Calculated properties

Within r2SCAN with spin–orbit coupling, Cs<sub>2</sub>Tl<sub>2</sub>PtO<sub>6</sub> (C2/m) is found to have a valence spin splitting of 0.00 meV, a valence spin splitting coefficient α of 0.00 eV Å, a conduction spin splitting of 0.00 meV and a conduction spin splitting coefficient α of 0.00 eV Å.
K<sub>4</sub>Mo<sub>5</sub>O<sub>15</sub>(SeO<sub>3</sub>)<sub>2</sub>·2H<sub>2</sub>O (C2) was studied in r2SCAN with spin–orbit coupling, where its valence spin splitting equals 0.00 meV and its conduction spin splitting equals 0.00 meV.
Within r2SCAN with spin–orbit coupling, Ag<sub>3</sub>Mg<sub>2</sub>F<sub>7</sub> (I4/mmm) is found to have a valence spin splitting of 0.00 meV, a valence spin splitting coefficient α of 0.00 eV Å, a conduction spin splitting of 0.00 meV and a conduction spin splitting coefficient α of 0.00 eV Å.
Rb<sub>4</sub>GeSiS<sub>6</sub> (Cm) was studied in r2SCAN with spin–orbit coupling, where its valence spin splitting equals 0.00 meV and its conduction spin splitting equals 0.00 meV.